CrO5Sb in C2/c, no. 15 by r2SCAN+U -> mean atoms-in-molecules (AIM) charge on Cr 2.17 e, mean atoms-in-molecules (AIM) charge on Sb 3.12 e, mean atoms-in-molecules (AIM) charge on O -1.06 e
Ga3PtSc4 in Amm2, no. 38 by revTPSS -> D_calc 6.40 g cm⁻³, Fermi-level density of states 0.83 per eV per atom
AgBaSi in Immm, no. 71 by DFT-r2SCAN -> interband part of Im ε(ω) at a photon energy of 3 eV 6.4, interband part of Im ε(ω) at a photon energy of 5 eV 6.5
lead bromoiodide in Pnma, no. 62, interstitial Pb by r2SCAN+rVV10 with HSE06 band edges (remark: further charges may be stable) -> zero-phonon energy for hole capture at a centre of charge 0 2.14 eV, structural relaxation energy after a defect of charge 0 captures a hole 0.44 eV, average vibrational quantum for hole capture by a center of charge 0 11 meV, lower-bound estimate of the Huang–Rhys parameter S for hole trapping in charge state 0 39.1, classical barrier for nonradiative hole capture in charge state 0 1.67 eV, luminescence peak if a centre of charge 0 captures a hole radiatively 1.71 eV
AgBiCl2S in Cmcm, no. 63 by r2SCAN + spin-orbit coupling (remark: The undoped crystal's own electrons and holes change the coefficient by 10 μV/K or more up to 10¹⁹ per cm³ at 900 K, and the second set's often at heavier doping and lower temperature too. Those values hang on the gap, and on giving electrons and holes the same relaxation time. r2SCAN usually makes a gap too narrow. HSE06 gives these bands a gap of 1.55 eV) -> intrinsic thermopower at 600 K -261 μV/K, intrinsic thermopower at 900 K -166 μV/K
GaGeLaSn in Pmmm, no. 47 by DFT-r2SCAN -> cell volume per atom 23.8 Å³/atom
Cu2Hg3BeAl2Te8 in P-4 by r2SCAN+rVV10 -> bulk modulus 52 GPa
NiCoTe2 in P-4m2 by DFT-r2SCAN (remark: With all its spins parallel, the crystal lies 38 meV per spin above this order in r2SCAN+rVV10, which is far less than in the model. So its spins don't follow the model, and none of these values can be relied on) -> site-averaged Co spin moment (incl. induced contributions) 1.91 μB